When orthorhombic Sb2 Sc3 Se1 [Immm] is calculated with PBEsol, the unit cell volume is 274.1 Å³ and the number of atoms in the cell is 12. When trigonal Be1 Ca1 O2 [P3_121] is calculated with r²SCAN, the unit cell volume is 125.8 Å³ and the number of atoms in the cell is 12. We ran LDA on cubic Pb2 S6 Sn1 Ti1 [Fm-3m] and found that its unit cell volume (Z = 4) is 891.8 Å³. We ran PET-OMat-S (machine-learned potential) on CoNiAl2 [P4/mmm] and found that its unit cell volume (4 atoms) is 47.38 Å³. When orthorhombic C3 Si7 [Imm2] is calculated with PET-MAD-S 1.6 (machine-learned potential), the unit cell volume (Z = 2) is 282.3 Å³. When hexagonal Br1 Cs1 [P6_3/mmc] is calculated with HSE06, the unit cell volume is 198.5 Å³ and the number of formula units Z is 2. We ran mBEEF on tetragonal Al2 Ta1 Zn1 [I-4m2] and found that its unit cell volume (8 atoms) is 121.7 Å³ and its volume per atom is 15.22 Å³. When monoclinic Bi2 Sb4 Se3 Te6 [C2/m] is calculated with PBE+D3(BJ), the unit cell volume is 906.3 Å³ and the number of formula units Z is 2.